Simulation summary

## ScNi₂Al₅ (Immm, No. 71)
r2SCAN meta-GGA results
imaginary dielectric function ε2 (interband only) at 0.5 eV: 38
imaginary dielectric function ε2 (interband only) at 0.75 eV: 32
imaginary dielectric function ε2 (interband only) at 1 eV: 33
imaginary dielectric function ε2 (interband only) at 1.25 eV: 27
imaginary dielectric function ε2 (interband only) at 1.5 eV: 29
imaginary dielectric function ε2 (interband only) at 2 eV: 31

## HfMoN (P4/nmm, No. 129)
r2SCAN meta-GGA results
imaginary dielectric function ε2 (interband only) at 0.5 eV: 22
imaginary dielectric function ε2 (interband only) at 0.75 eV: 15
imaginary dielectric function ε2 (interband only) at 1 eV: 9.2
imaginary dielectric function ε2 (interband only) at 1.25 eV: 15
imaginary dielectric function ε2 (interband only) at 1.5 eV: 17
imaginary dielectric function ε2 (interband only) at 2 eV: 13

## HfV2 (I4122)
r2SCAN meta-GGA results
imaginary dielectric function ε2 (interband only) at 3 eV: 18
imaginary dielectric function ε2 (interband only) at 5 eV: 7.8

## ZnSc₄N₃ (P6₃/mmc, No. 194)
r2SCAN meta-GGA results
imaginary dielectric function ε2 (interband only) at 3 eV: 5.4
imaginary dielectric function ε2 (interband only) at 5 eV: 6.5

## Mg₁₅Ga (P6̄m2, No. 187)
r2SCAN meta-GGA results
imaginary dielectric function ε2 (interband only) at 0.5 eV: 164
imaginary dielectric function ε2 (interband only) at 0.75 eV: 112
imaginary dielectric function ε2 (interband only) at 1 eV: 85
imaginary dielectric function ε2 (interband only) at 1.25 eV: 53
imaginary dielectric function ε2 (interband only) at 1.5 eV: 28
imaginary dielectric function ε2 (interband only) at 2 eV: 10

## TaSb₃S₈ (R3̄m, No. 166)
r2SCAN+rVV10 results
imaginary dielectric function ε2 (interband only) at 0.5 eV: 29
imaginary dielectric function ε2 (interband only) at 0.75 eV: 6.6
imaginary dielectric function ε2 (interband only) at 1 eV: 8.9
imaginary dielectric function ε2 (interband only) at 1.25 eV: 1.1
imaginary dielectric function ε2 (interband only) at 1.5 eV: 2.5
imaginary dielectric function ε2 (interband only) at 2 eV: 3.7

## ordered Cu₂In₀.₅Ga₀.₅ (F4̄3m, No. 216)
r2SCAN meta-GGA results
imaginary dielectric function ε2 (interband only) at 3 eV: 10
imaginary dielectric function ε2 (interband only) at 5 eV: 7.0

## TaS2 (P63/mmc)
r2SCAN+rVV10 results
imaginary dielectric function ε2 (interband only) at 3 eV: 4.8
imaginary dielectric function ε2 (interband only) at 5 eV: 8.8

## Ag₈Ga₂Al (C2/m, No. 12)
r2SCAN meta-GGA results
imaginary dielectric function ε2 (interband only) at 3 eV: 7.5
imaginary dielectric function ε2 (interband only) at 5 eV: 3.7

## BaAlSn₃ (Cmcm, No. 63)
r2SCAN meta-GGA results
imaginary dielectric function ε2 (interband only) at 0.5 eV: 61
imaginary dielectric function ε2 (interband only) at 0.75 eV: 22
imaginary dielectric function ε2 (interband only) at 1 eV: 16
imaginary dielectric function ε2 (interband only) at 1.25 eV: 17
imaginary dielectric function ε2 (interband only) at 1.5 eV: 18
imaginary dielectric function ε2 (interband only) at 2 eV: 22

## Rh₄Cu₁₅Au (P4/mmm, No. 123)
r2SCAN meta-GGA results
imaginary dielectric function ε2 (interband only) at 0.5 eV: 88
imaginary dielectric function ε2 (interband only) at 0.75 eV: 46
imaginary dielectric function ε2 (interband only) at 1 eV: 36
imaginary dielectric function ε2 (interband only) at 1.25 eV: 27
imaginary dielectric function ε2 (interband only) at 1.5 eV: 24
imaginary dielectric function ε2 (interband only) at 2 eV: 19

## Ni₂RuIr₂ (Immm, No. 71)
r2SCAN meta-GGA results
imaginary dielectric function ε2 (interband only) at 3 eV: 19
imaginary dielectric function ε2 (interband only) at 5 eV: 5.7

## NbGa₂Al (I4̄m2, No. 119)
r2SCAN meta-GGA results
imaginary dielectric function ε2 (interband only) at 0.5 eV: 4.3
imaginary dielectric function ε2 (interband only) at 0.75 eV: 8.7
imaginary dielectric function ε2 (interband only) at 1 eV: 11
imaginary dielectric function ε2 (interband only) at 1.25 eV: 12
imaginary dielectric function ε2 (interband only) at 1.5 eV: 14
imaginary dielectric function ε2 (interband only) at 2 eV: 27

## MnPd₆Ge (P4/mmm, No. 123)
r2SCAN meta-GGA results
imaginary dielectric function ε2 (interband only) at 0.5 eV: 68
imaginary dielectric function ε2 (interband only) at 0.75 eV: 52
imaginary dielectric function ε2 (interband only) at 1 eV: 38
imaginary dielectric function ε2 (interband only) at 1.25 eV: 30
imaginary dielectric function ε2 (interband only) at 1.5 eV: 27
imaginary dielectric function ε2 (interband only) at 2 eV: 26

## BaIrIn (C2/m, No. 12)
r2SCAN meta-GGA results
imaginary dielectric function ε2 (interband only) at 0.5 eV: 50
imaginary dielectric function ε2 (interband only) at 0.75 eV: 37
imaginary dielectric function ε2 (interband only) at 1 eV: 22
imaginary dielectric function ε2 (interband only) at 1.25 eV: 15
imaginary dielectric function ε2 (interband only) at 1.5 eV: 14
imaginary dielectric function ε2 (interband only) at 2 eV: 11

## Pd₂TeSe₂ (P2₁/m, No. 11)
r2SCAN meta-GGA results
imaginary dielectric function ε2 (interband only) at 3 eV: 7.9
imaginary dielectric function ε2 (interband only) at 5 eV: 4.8

## CaRhIn₆ (P4/mmm, No. 123)
r2SCAN meta-GGA results
imaginary dielectric function ε2 (interband only) at 0.5 eV: 65
imaginary dielectric function ε2 (interband only) at 0.75 eV: 37
imaginary dielectric function ε2 (interband only) at 1 eV: 29
imaginary dielectric function ε2 (interband only) at 1.25 eV: 22
imaginary dielectric function ε2 (interband only) at 1.5 eV: 18
imaginary dielectric function ε2 (interband only) at 2 eV: 28

## ScAg₂Si₂ (I4/mmm, No. 139)
r2SCAN meta-GGA results
imaginary dielectric function ε2 (interband only) at 3 eV: 13
imaginary dielectric function ε2 (interband only) at 5 eV: 10

## ZrPtAuIn (F4̄3m, No. 216)
r2SCAN meta-GGA results
imaginary dielectric function ε2 (interband only) at 0.5 eV: 23
imaginary dielectric function ε2 (interband only) at 0.75 eV: 33
imaginary dielectric function ε2 (interband only) at 1 eV: 32
imaginary dielectric function ε2 (interband only) at 1.25 eV: 25
imaginary dielectric function ε2 (interband only) at 1.5 eV: 28
imaginary dielectric function ε2 (interband only) at 2 eV: 15

## YRu2Si2 (I4/mmm)
r2SCAN meta-GGA results
imaginary dielectric function ε2 (interband only) at 0.5 eV: 36
imaginary dielectric function ε2 (interband only) at 0.75 eV: 30
imaginary dielectric function ε2 (interband only) at 1 eV: 19
imaginary dielectric function ε2 (interband only) at 1.25 eV: 15
imaginary dielectric function ε2 (interband only) at 1.5 eV: 9.3
imaginary dielectric function ε2 (interband only) at 2 eV: 16

## HfZn (Cmcm, No. 63)
r2SCAN meta-GGA results
imaginary dielectric function ε2 (interband only) at 3 eV: 8.1
imaginary dielectric function ε2 (interband only) at 5 eV: 9.8

## CaLaNi₂Ge₄ (Amm2, No. 38)
r2SCAN meta-GGA results
imaginary dielectric function ε2 (interband only) at 3 eV: 12
imaginary dielectric function ε2 (interband only) at 5 eV: 8.9

## CaPd₅Au₇ (Imm2, No. 44)
r2SCAN meta-GGA results
imaginary dielectric function ε2 (interband only) at 0.5 eV: 105
imaginary dielectric function ε2 (interband only) at 0.75 eV: 48
imaginary dielectric function ε2 (interband only) at 1 eV: 27
imaginary dielectric function ε2 (interband only) at 1.25 eV: 20
imaginary dielectric function ε2 (interband only) at 1.5 eV: 17
imaginary dielectric function ε2 (interband only) at 2 eV: 14

## NiPdZn₂ (Fm3̄m, No. 225)
r2SCAN meta-GGA results
imaginary dielectric function ε2 (interband only) at 3 eV: 8.5
imaginary dielectric function ε2 (interband only) at 5 eV: 6.0